Ni2TiO4 (space group Fd-3m) by r²SCAN+U → isochoric specific heat at 298 K 0.579 J/(g K)
CdGaPS (space group No. 160) by r²SCAN → isochoric specific heat at 298 K 0.367 J/(g K)
ZnAlAsS (space group No. 160) by r²SCAN → isochoric specific heat at 298 K 0.445 J/(g K)
Rb2Li2SiO4 (space group No. 2) by r²SCAN → isochoric specific heat at 298 K 0.599 J/(g K)
LiBiF4 (space group No. 88) by r²SCAN → isochoric specific heat at 298 K 0.447 J/(g K)
AgInSnSe4 (space group No. 82) by r²SCAN+rVV10 → isochoric specific heat at 298 K 0.255 J/(g K)
Rb4K2Fe2O5 (space group C2/m) by r²SCAN+U → isochoric specific heat at 298 K 0.477 J/(g K)
Rb2K2BeAs2 (space group No. 166) by r²SCAN+rVV10 → isochoric specific heat at 298 K 0.401 J/(g K)